Simulation summary

SnRbIO₆ (space group No. 182), negative charge carriers (e⁻) | r2SCAN with spin–orbit coupling | highest power factor over relaxation time (300 K): 3.3 ×10¹⁰ W/(m K² s) | highest power factor over relaxation time (600 K): 9.0 ×10¹⁰ W/(m K² s) | highest power factor over relaxation time (900 K): 15 ×10¹⁰ W/(m K² s)